{"compound": "Ho₂O₂Se", "space_group": "P3̄m1, #164", "system": "electrons", "method": "r2SCAN + SOC", "thermoelectric power at 300 K and a carrier density of 1e+18 cm⁻³ [uV/K]": -492, "thermoelectric power at 300 K and a carrier density of 1e+19 cm⁻³ [uV/K]": -296, "thermoelectric power at 300 K and a carrier density of 1e+20 cm⁻³ [uV/K]": -124, "thermoelectric power at 300 K and a carrier density of 1e+21 cm⁻³ [uV/K]": -38}
{"compound": "Rb₂Li₁₄Pb₃O₁₄", "space_group": "Immm, #71", "system": "electrons", "method": "HSE06 + SOC", "thermoelectric power at 300 K and a carrier density of 1e+18 cm⁻³ [uV/K]": -420, "thermoelectric power at 300 K and a carrier density of 1e+19 cm⁻³ [uV/K]": -228, "thermoelectric power at 300 K and a carrier density of 1e+20 cm⁻³ [uV/K]": -78, "thermoelectric power at 300 K and a carrier density of 1e+21 cm⁻³ [uV/K]": -19}
{"compound": "CH4N3Rb", "space_group": "Pnma", "system": "electrons", "method": "HSE06 + SOC", "thermoelectric power at 300 K and a carrier density of 1e+18 cm⁻³ [uV/K]": -674, "thermoelectric power at 300 K and a carrier density of 1e+19 cm⁻³ [uV/K]": -476, "thermoelectric power at 300 K and a carrier density of 1e+20 cm⁻³ [uV/K]": -278, "thermoelectric power at 300 K and a carrier density of 1e+21 cm⁻³ [uV/K]": -92}
{"compound": "SnTe", "space_group": "Pnma, #62", "system": "electrons", "method": "r2SCAN + SOC", "remark": "The undoped crystal's own electrons and holes change the coefficient by 10 μV/K or more up to 10¹⁸ per cm³ at 300 K, up to 10¹⁹ at 600 K and up to 10¹⁹ at 900 K, and the second set's often at heavier doping and lower temperature too. Those values hang on the gap, and on giving electrons and holes the same relaxation time. r2SCAN usually makes a gap too narrow. HSE06 gives these bands a gap of 0.37 eV", "thermoelectric power at 300 K and a carrier density of 1e+18 cm⁻³ [uV/K]": -412, "thermoelectric power at 300 K and a carrier density of 1e+20 cm⁻³ [uV/K]": -69, "thermoelectric power at 300 K and a carrier density of 1e+21 cm⁻³ [uV/K]": -32}
{"compound": "Na₂TeO₃", "space_group": "P2₁/c, #14", "system": "holes", "method": "r2SCAN + SOC", "thermoelectric power at 300 K and a carrier density of 1e+18 cm⁻³ [uV/K]": 563, "thermoelectric power at 300 K and a carrier density of 1e+19 cm⁻³ [uV/K]": 366, "thermoelectric power at 300 K and a carrier density of 1e+20 cm⁻³ [uV/K]": 180, "thermoelectric power at 300 K and a carrier density of 1e+21 cm⁻³ [uV/K]": 41}
{"compound": "Li₂BaMg(PO₄)₂", "space_group": "P3̄, #147", "system": "holes", "method": "HSE06 + SOC", "thermoelectric power at 300 K and a carrier density of 1e+18 cm⁻³ [uV/K]": 750, "thermoelectric power at 300 K and a carrier density of 1e+19 cm⁻³ [uV/K]": 552, "thermoelectric power at 300 K and a carrier density of 1e+20 cm⁻³ [uV/K]": 358, "thermoelectric power at 300 K and a carrier density of 1e+21 cm⁻³ [uV/K]": 185}
{"compound": "triclinic RbNbO₃", "system": "electrons", "method": "HSE06 + SOC", "remark": "The electrons are so heavy that they may hop rather than move in bands, which the calculation assumes", "thermoelectric power at 300 K and a carrier density of 1e+18 cm⁻³ [uV/K]": -676, "thermoelectric power at 300 K and a carrier density of 1e+19 cm⁻³ [uV/K]": -477, "thermoelectric power at 300 K and a carrier density of 1e+20 cm⁻³ [uV/K]": -282, "thermoelectric power at 300 K and a carrier density of 1e+21 cm⁻³ [uV/K]": -99}
{"compound": "InAsS", "space_group": "P21/m", "system": "electrons", "method": "r2SCAN + SOC", "remark": "The undoped crystal's own electrons and holes change the coefficient by 10 μV/K or more up to 10²⁰ per cm³ at 300 K, up to 10²⁰ at 600 K and up to 10²¹ at 900 K, and the second set's often at heavier doping and lower temperature too. Those values hang on the overlap, and on giving electrons and holes the same relaxation time. r2SCAN can close a real gap. HSE06 gives these bands no gap", "thermoelectric power at 300 K and a carrier density of 1e+21 cm⁻³ [uV/K]": -40}
{"compound": "wurtzite InP", "space_group": "P6₃mc, #186", "system": "holes", "method": "r2SCAN + SOC", "thermoelectric power at 300 K and a carrier density of 1e+18 cm⁻³ [uV/K]": 488, "thermoelectric power at 300 K and a carrier density of 1e+19 cm⁻³ [uV/K]": 297, "thermoelectric power at 300 K and a carrier density of 1e+20 cm⁻³ [uV/K]": 134, "thermoelectric power at 300 K and a carrier density of 1e+21 cm⁻³ [uV/K]": 44}
{"compound": "BaTe2", "space_group": "I4/mcm", "system": "holes", "method": "r2SCAN + SOC", "remark": "The undoped crystal's own electrons and holes change the coefficient by 10 μV/K or more up to 10¹⁸ per cm³ at 600 K and up to 10¹⁹ at 900 K, and the second set's often at heavier doping and lower temperature too. Those values hang on the gap, and on giving electrons and holes the same relaxation time. r2SCAN usually makes a gap too narrow. HSE06 gives these bands a gap of 1.06 eV", "thermoelectric power at 300 K and a carrier density of 1e+18 cm⁻³ [uV/K]": 417, "thermoelectric power at 300 K and a carrier density of 1e+19 cm⁻³ [uV/K]": 226, "thermoelectric power at 300 K and a carrier density of 1e+20 cm⁻³ [uV/K]": 78, "thermoelectric power at 300 K and a carrier density of 1e+21 cm⁻³ [uV/K]": 25}
{"compound": "Ba₂LaBiO₆", "space_group": "C2/m, #12", "system": "holes", "method": "r2SCAN + SOC", "thermoelectric power at 300 K and a carrier density of 1e+18 cm⁻³ [uV/K]": 701, "thermoelectric power at 300 K and a carrier density of 1e+19 cm⁻³ [uV/K]": 503, "thermoelectric power at 300 K and a carrier density of 1e+20 cm⁻³ [uV/K]": 312, "thermoelectric power at 300 K and a carrier density of 1e+21 cm⁻³ [uV/K]": 152}
{"compound": "Cd₃BeS₄", "space_group": "I4̄2m, #121", "system": "holes", "method": "r2SCAN + SOC", "thermoelectric power at 300 K and a carrier density of 1e+18 cm⁻³ [uV/K]": 564, "thermoelectric power at 300 K and a carrier density of 1e+19 cm⁻³ [uV/K]": 369, "thermoelectric power at 300 K and a carrier density of 1e+20 cm⁻³ [uV/K]": 198, "thermoelectric power at 300 K and a carrier density of 1e+21 cm⁻³ [uV/K]": 85}
{"compound": "SnNb₃S₆", "space_group": "P6₃22, #182", "system": "holes", "method": "r2SCAN + SOC", "remark": "The undoped crystal's own electrons and holes change the coefficient by 10 μV/K or more up to 10²¹ per cm³ at 300 K, up to 10²¹ at 600 K and up to 10²¹ at 900 K, and the second set's often at heavier doping and lower temperature too. Those values hang on the overlap, and on giving electrons and holes the same relaxation time. r2SCAN can close a real gap. HSE06 gives these bands no gap", "thermoelectric power at 300 K and a carrier density of 1e+18 cm⁻³ [uV/K]": 14, "thermoelectric power at 300 K and a carrier density of 1e+19 cm⁻³ [uV/K]": 14, "thermoelectric power at 300 K and a carrier density of 1e+20 cm⁻³ [uV/K]": 14, "thermoelectric power at 300 K and a carrier density of 1e+21 cm⁻³ [uV/K]": 11}
{"compound": "Tl3AsO4", "space_group": "P63", "system": "holes", "method": "r2SCAN + SOC", "thermoelectric power at 300 K and a carrier density of 1e+18 cm⁻³ [uV/K]": 652, "thermoelectric power at 300 K and a carrier density of 1e+19 cm⁻³ [uV/K]": 454, "thermoelectric power at 300 K and a carrier density of 1e+20 cm⁻³ [uV/K]": 256, "thermoelectric power at 300 K and a carrier density of 1e+21 cm⁻³ [uV/K]": 76}
{"compound": "Ba₈In₈O₁₉", "space_group": "Cm, #8", "system": "holes", "method": "r2SCAN + SOC", "remark": "The holes are so heavy that they may hop rather than move in bands, which the calculation assumes", "thermoelectric power at 300 K and a carrier density of 1e+18 cm⁻³ [uV/K]": 689, "thermoelectric power at 300 K and a carrier density of 1e+19 cm⁻³ [uV/K]": 490, "thermoelectric power at 300 K and a carrier density of 1e+20 cm⁻³ [uV/K]": 293, "thermoelectric power at 300 K and a carrier density of 1e+21 cm⁻³ [uV/K]": 97}
{"compound": "Li2SnF6", "space_group": "P42/mnm", "system": "electrons", "method": "r2SCAN + SOC", "thermoelectric power at 300 K and a carrier density of 1e+18 cm⁻³ [uV/K]": -463, "thermoelectric power at 300 K and a carrier density of 1e+19 cm⁻³ [uV/K]": -269, "thermoelectric power at 300 K and a carrier density of 1e+20 cm⁻³ [uV/K]": -102}